Crystal	Symmetry	Case	Method	Result
Rb3MgPa3S8	R-3m	-	HSE06	theoretical bandgap 0.00 eV
Sr₂GdO₄	Pbam	(010) facet, outermost layer O, subsurface Sr	r²SCAN	change in distance of the outermost O atoms from the slab midplane on relaxation -0.12 Å
KPr(SeO4)2	P21/c	-	r²SCAN	cv at 298 K 0.480 J g⁻¹ K⁻¹
Pd₅Au₂Sb	C2/m	neutral O interstitial defect, calculated in a cell of 32 atoms	LDA	DOS near EF (about ±0.4 eV) 0.461 states/eV per atom